Calculations on trigonal CSi3 (space group P3m1) with DFT-r2SCAN yield a unit cell volume (8 atoms) of 118.0 Å³. Calculations on trigonal PdAs2O6 (space group P-31m) with DFT-r2SCAN yield a volume of the unit cell (9 atoms) of 94.94 Å³ and a volume per atom of 10.55 Å³. Calculations on hexagonal LiIr (space group P-6m2) with DFT-PBEsol yield a cell volume of 26.31 Å³, a number of atoms in the cell of 2 and a volume per atom of 13.16 Å³. With SevenNet-l3i5 (machine-learned potential), we obtain for monoclinic Sc2NbPt6Ni3 (space group C2/m) a unit cell volume (24 atoms) of 361.9 Å³. Calculations on RuCuNi (space group I4mm) with DFT-PBEsol yield a unit cell volume (6 atoms) of 70.90 Å³. Calculations on orthorhombic BaSrCu3CmO7 (space group Pmm2) with r2SCAN+U yield a volume of the unit cell (13 atoms) of 171.7 Å³. Calculations on hexagonal CaAu3B (space group P-6m2) with DFT-r2SCAN yield a unit cell volume (Z = 1) of 89.43 Å³. Calculations on orthorhombic FeNi2Pd5 (space group Pbam) with DFT-r2SCAN yield a volume of the conventional unit cell (16 atoms) of 218.6 Å³.